At the r²SCAN level, Ti4CN3 in R-3m, No. 166 shows a DOS at the Fermi level of 0.35 per eV per atom.

At the r2SCAN+rVV10 level, Sc4SbTe4 in C2/m, No. 12 shows a DOS at the Fermi level of 0.30 per eV per atom.

At the r²SCAN level, Hf4TaZn3 in P4/mmm shows a DOS at the Fermi level of 0.64 per eV per atom.

At the r²SCAN level, NbRhIrPt in Pmmm, No. 47 shows a DOS at the Fermi level of 0.64 per eV per atom.

According to r²SCAN, YB2C in Pbam, No. 55 has a DOS at the Fermi level of 0.20 per eV per atom.

According to r²SCAN, Hf4AlSn in I422 has a DOS at the Fermi level of 0.55 per eV per atom.

At the r²SCAN level, orthorhombic CoTe2 in Pnnm, No. 58 shows a DOS at the Fermi level of 0.25 per eV per atom.

According to r²SCAN, TiNb6Mn2 in C2/m, No. 12 has a DOS at the Fermi level of 0.99 per eV per atom.

At the r²SCAN level, SrRuAsF in P4/nmm shows a DOS at the Fermi level of 0.20 per eV per atom.

At the r²SCAN level, MgZr3Zn2 in P4/mmm, No. 123 shows a DOS at the Fermi level of 0.28 per eV per atom.

According to r2SCAN+rVV10, Y3MgC3 in Pmma, No. 51 has a DOS at the Fermi level of 0.28 per eV per atom.

At the r²SCAN level, Ca2Pt4ZnSn3 in P-4m2 shows a DOS at the Fermi level of 0.54 per eV per atom.